First-principles data

Fe₇Sc₃B₂ (No. 166) by r2SCAN+DMFT at 600 K with a fixed double counting => DMFT-calculated visible light transmission (VLT) through a 10 nm metal layer 23 %, paramagnetic gap from the DMFT optics calculation 0.0 eV, ∫σ_DMFT(ω)dω/∫σ_band(ω)dω for ħω below 0.5 eV 85 %, absorption coefficient at a wavelength of 5000 nm from dynamical mean-field theory 31.4 per μm, 5000 nm optical reflectivity within DMFT 86 %, solar absorptance α_s of a planar surface (DMFT) 37.4 %
CdCeNa₂O₄ (No. 10) by r2SCAN => effective mass of electrons 26.00 m₀
GaZn₄Au (No. 123), (110) face, film thickness 7.3 Å by HISS (remark: doubtful) => E_vac − E_F 4.51 eV
fluorite-type BaCl₂, electrons by HSE06 + SOC => thermopower at 900 K for a doping level of 1e+18 cm⁻³ -731 uV/K, thermopower at 900 K for a doping level of 1e+19 cm⁻³ -533 uV/K, thermopower at 900 K for a doping level of 1e+20 cm⁻³ -337 uV/K, thermopower at 900 K for a doping level of 1e+21 cm⁻³ -156 uV/K
Li₂RbSeCl (No. 107) by r2SCAN+rVV10 => energy above hull (E_hull) 62 meV per atom, E_coh 3.32 eV/atom, crystallographic density D_x 3.02 g/cc
Au(SeO3)Cl (P-1), C on O's site, site 2i at 0.09 0.0 0.68, in equilibrium with the phases into which the crystal would decompose by r2SCAN+rVV10 with HSE06 band edges => defect formation energy at the valence band maximum (q = +2) 3.50 eV, defect formation energy at the valence band maximum (q = +1) 4.11 eV
K₂Fr₂OI₂ (No. 139) by HSE06 => lowest zone-center optical phonon frequency (negative if imaginary) 27.03 cm⁻¹
ZrInAg₃Te₄ (No. 215) by r2SCAN + SOC => magnitude of the valence-band spin splitting 19 meV, conduction-band spin splitting 23 meV, k-linear conduction-band spin-splitting coefficient 0.29 eV Å
Ga₂Zn₄Sc₃ (No. 12) by r2SCAN => electronic DOS at the Fermi energy 0.46 per eV per atom
AlAmTaO5 (C2/c) by r2SCAN => Ta 5d electron count per atom (filled states) 2.4, centroid of the occupied Ta 5d PDOS (E_VBM = 0) -7.36 eV, O 2p electron count per atom (filled states) 5.0, centroid of the occupied O 2p PDOS (E_VBM = 0) -6.11 eV
Pd₂Ca₂Ge₃ (No. 63) by r2SCAN => wavelength at the reflectance minimum 500 nm, reflectance at the dip 41 %
GaZnPdCa (No. 160) by r2SCAN => 400–700 nm absorption cross section per volume of a sphere in water in the small-particle limit 39 μm²/μm³, 700–1350 nm absorption cross section per volume of a sphere in water in the small-particle limit 4.6 μm²/μm³
inverse spinel SnMg₂O₄ (No. 74) by r2SCAN (remark: without LO-TO splitting) => ω_max(Γ) 656 cm⁻¹
TcHfSr₂O₆ (No. 225) by r2SCAN => magnetic moment 0.00 μ_B/atom
Mo₈Fe₆Co₂Sr₁₆O₄₅ (No. 1) by r2SCAN+U => J_s 0.21 T
In₂ZnSeS₃ (No. 10), (001) face, top layer Se, then S by r2SCAN+rVV10 => E_cleav 17.9 meV/Å², azimuthally averaged tensile surface stress 0.2 N/m
Hf5C2Ge2Sn (R3m) by r2SCAN+SOC => ΔH_f -0.12 eV/atom
AlInLa₂ (No. 44) by r2SCAN => unscreened plasma energy of the conduction electrons 3.57 eV, lowest principal unscreened plasma frequency 3.34 eV, lowest-energy plasmon 11.99 eV, plasmonic FOM (−Re ε/Im ε) at 633 nm 0.17, solar absorptance of an opaque sample 40 %, VLT (10 nm film) 20 %
Bi₂Ti₃ (No. 166) by r2SCAN => electronic DOS at the Fermi energy 0.52 per eV per atom
SrCo3(P2O7)2 (P21/c), at 600 K by r2SCAN+U => phonon frequency below which 50% of the heat is carried for a grain size of 100 nm 64 cm⁻¹, phonon frequency below which 90% of the heat is carried for a grain size of 100 nm 228 cm⁻¹
LaAcAs₂O₈ (No. 119) by r2SCAN => effective mass of electrons 0.53 m₀
Si₂CGe (No. 186) by HSE06 => atomic volume 15.2 Å³/atom
3R-MoSeS (R3m), electrons by HSE06 + SOC => thermopower at 600 K for a doping level of 1e+18 cm⁻³ -721 uV/K, thermopower at 600 K for a doping level of 1e+19 cm⁻³ -523 uV/K, thermopower at 600 K for a doping level of 1e+20 cm⁻³ -327 uV/K, thermopower at 600 K for a doping level of 1e+21 cm⁻³ -146 uV/K
B₂AsP (No. 122), electrons by HSE06 + SOC => thermopower at 300 K for a doping level of 1e+18 cm⁻³ -473 uV/K, thermopower at 300 K for a doping level of 1e+19 cm⁻³ -284 uV/K, thermopower at 300 K for a doping level of 1e+20 cm⁻³ -135 uV/K, thermopower at 300 K for a doping level of 1e+21 cm⁻³ -38 uV/K
Ti2Nb (Cmcm) by OFR2 => DOS near E_F (about ±0.2 eV) 1.327 states/eV per atom
Ga₃In (No. 221) by rev-vdW-DF2 => atomic volume 21.0 Å³/atom
Mg5PdPt6 (Immm) by r2SCAN => electronic DOS at the Fermi energy 0.31 per eV per atom
Hf₈C₄N (No. 166) by r2SCAN => unscreened plasma energy of the conduction electrons 2.62 eV, lowest principal unscreened plasma frequency 2.32 eV, lowest-energy plasmon 20.54 eV, solar absorptance of an opaque sample 49 %, VLT (10 nm film) 30 %, width of the hyperbolic region 0.00 eV
HfTaSi (I4/mmm) by r2SCAN => electronic DOS at the Fermi energy 0.38 per eV per atom
TiCdN₂ (No. 33) by B3PW91 => computed smallest valence-to-conduction band gap at the same k-point 3.935 eV
Ba₂MgWO₆(111) deposited on CaPdF₆(011̄2) by r2SCAN+rVV10 with HSE06 band edges => valence band step from CaPdF₆ to Ba₂MgWO₆ 2.24 eV, conduction band step from CaPdF₆ to Ba₂MgWO₆ 2.09 eV
Gd3NpO4Br4 (Amm2) by r2SCAN+rVV10 shifted to the HSE06 gap => static refractive index n(0) 2.03, electronic dielectric constant 4.12, n at 589 nm 2.07, long-wavelength birefringence 0.087, birefringence value (Δn) at λ = 589 nm 0.099, Abbe value 30